{"compound": "Zn4Ti5SnO16", "space_group": "P1", "system": "no spin", "method": "r2SCANh", "theoretical band gap [eV]": 3.85}
{"compound": "C12H11Br2CuN3", "space_group": "P21", "method": "HSE06 hybrid DFT", "theoretical band gap [eV]": 2.71}
{"compound": "W2S3Se", "space_group": "Cm", "system": "(100) biaxial strain, ε = -1.2%", "method": "r2SCAN+rVV10", "theoretical band gap [eV]": 1.15}
{"compound": "Ag3Br3Cl2", "space_group": "Cm", "method": "HSE06 hybrid DFT", "theoretical band gap [eV]": 0.17}
{"compound": "Li2LaBiSe2S2", "space_group": "P2/m", "method": "DD-r2SCANH", "theoretical band gap [eV]": 2.34}
{"compound": "C10H22PPt", "space_group": "P-1", "method": "HSE06 hybrid DFT", "theoretical band gap [eV]": 4.04}
{"compound": "SrPb2NpO6", "space_group": "R3", "method": "HSE06 hybrid DFT", "theoretical band gap [eV]": 3.43}
{"compound": "C12H8N2O9P2VZn2", "space_group": "P-1", "method": "r2SCAN+rVV10", "theoretical band gap [eV]": 1.36}
{"compound": "Cs4CdU3O12", "space_group": "Im-3m", "method": "HSE06 hybrid DFT", "theoretical band gap [eV]": 3.63}
{"compound": "Li4NiTiO6", "space_group": "C2", "method": "HSE06 hybrid DFT", "theoretical band gap [eV]": 3.11}
{"compound": "AuGaSn", "space_group": "P4/nmm", "method": "HSE06 hybrid DFT", "theoretical band gap [eV]": 0.00}
{"compound": "CuSi2P3", "space_group": "Cm", "method": "optB86b-vdW", "theoretical band gap [eV]": 0.00}
{"compound": "C5H8NO3PTe", "space_group": "P21/c", "method": "HSE06+D3", "theoretical band gap [eV]": 2.68}
{"compound": "Sr2ZnNbO6", "space_group": "P21/c", "method": "HSE06 hybrid DFT", "theoretical band gap [eV]": 0.00}
{"compound": "Ra3OsO6", "space_group": "I4/m", "method": "HSE06 hybrid DFT", "theoretical band gap [eV]": 1.01}
{"compound": "Ta2Te4O13", "space_group": "P-1", "method": "r2SCAN meta-GGA", "theoretical band gap [eV]": 3.41}
{"compound": "YBiS2Se", "space_group": "P2/m", "method": "MGGAC", "theoretical band gap [eV]": 1.88}
{"compound": "Ag2ZnGeSe3Te", "space_group": "Cm", "method": "HSE06 hybrid DFT", "theoretical band gap [eV]": 0.55}
{"compound": "chalcopyrite ZnSiP2", "method": "TASK", "theoretical band gap [eV]": 2.01, "experiment": "band gap 2.07 eV (chalcopyrite, 298 K, pseudodirect, possibly indirect)"}
{"compound": "Cu2InBTe2Se2", "space_group": "P1", "method": "GW (G0W0@r2SCAN)", "theoretical band gap [eV]": 1.20}
{"compound": "Hg2Cd3S3Te2", "space_group": "Cm", "method": "HSE06 hybrid DFT", "theoretical band gap [eV]": 0.00}